Computed values

Ta2O3(SO3)2 in P2_1/c, #14 | r²SCAN shifted to the HSE06 gap | direct absorption edge (α = 1 μm⁻¹) 4.04 eV | computed onset energy in excess of the band gap Eg 0.08 eV | direct absorption edge (α = 10 μm⁻¹) 4.63 eV | coefficient of direct absorption for 589 nm light 0.00 per μm | ideal solar cell efficiency η (thickness L = 0.5 μm, direct absorption) 0.0 %